Computed values

Compound; Space group; Method; Result
MgCu2SnS4 (magnesium copper tin sulfide); I-42m, No. 121; WC; "cell volume V 330.7 Å³; number of formula units Z 2"
intermetallic Ag4AuSn; C2/m, No. 12; WC; cell volume V (Z = 2) 216.9 Å³
LuY2Al; P4/mmm; PBEsol; cell volume V (Z = 1) 101.7 Å³
Sb2NAs; P-4m2, No. 115; PBE; "cell volume V 99.86 Å³; number of formula units Z 1"
Cd3HgSe4; P-43m; PET-OMat-S (machine-learned potential); cell volume V (8 atoms) 241.1 Å³
intermetallic Co3GaSn2; P6/mmm, No. 191; r²SCAN; cell volume V (Z = 1) 97.68 Å³
BaAg2Pa2O7 (barium silver protactinium oxide); Immm, No. 71; r²SCAN; "cell volume V 400.8 Å³; number of atoms in the cell 24"
Hg2ZnSeTe2; P3m1, No. 156; MACE-MPA-0 (machine-learned potential); "cell volume V 195.2 Å³; number of formula units Z 1"
Ga4SeS3Te2; Cm, No. 8; r²SCAN; "cell volume V 535.2 Å³; number of atoms in the cell 20"
Zr32N43 (zirconium nitride); C2/m, No. 12; r²SCAN; "cell volume V 2002 Å³; number of formula units Z 2"
cubic fluorite tin dioxide; -; PBE; cell volume V (Z = 4) 136.5 Å³
MgZn3Se2Te2; P3m1; LDA; "cell volume V 202.5 Å³; number of formula units Z 1"
Pb3SnS4 (lead tin sulfide); Pmma, No. 51; MACE-MPA-0 (machine-learned potential); "cell volume V 430.2 Å³; number of formula units Z 2"
La2In3Ge (lanthanum indium germanide); Pmm2, No. 25; PBEsol; cell volume V (Z = 1) 159.8 Å³
intermetallic Na2La2Hf5Be11; R-3m, No. 166; r2SCAN+rVV10; cell volume V (hexagonal axes, 120 atoms) 2136 Å³
K3CrTe2; Ibam; r2SCAN+rVV10; cell volume V (24 atoms) 848.9 Å³